Simulation summary

Within r²SCAN, BaAgRhF$_6$ (P312) is found to have a mean electronic permittivity of 2.54.
Within r²SCAN, barium ditelluride (BaTe$_2$) (I4/mcm) is found to have a mean electronic permittivity of 7.50, a mean static permittivity of 11.0, a mean polar phonon of 15 meV and a mean phonon of 11 meV.
Cu2MgGeSe4 (I-42m) was studied in r²SCAN, where its mean electronic permittivity equals 9.51.